Calculated properties

With HSE06, we obtain for Cd₃MgSeTe₃ (space group #8) a unit cell volume of 531.5 Å³ and a number of formula units Z of 2. With r2SCAN, we obtain for BGa₂N₂P (space group #44) a unit cell volume of 139.2 Å³ and a number of formula units Z of 2.